First-principles data

Calculations on a-SiCaO$_{x}$N$_{y}$ (Si:Ca = 89:11, O:N = 41:59) with r2SCAN+rVV10 (remark: a learned potential made the glass) yield a S$_{vib}$(300 K) of 1.46 k_B per atom and a zero-point energy (ZPE) of 105 meV per atom.
Calculations on Sc$_{5}$TiAl$_{6}$ [Immm, No. 71] with r²SCAN yield a formation energy relative to the convex hull of 43 meV per atom, a cohesive energy E$_{c}$ of 4.29 eV/atom, a Fermi-level density of states of 0.44 per eV per atom, a bare electronic specific heat coefficient γ of 12.4 mJ/(mol K²) and a density of 3.23 g/cm^3.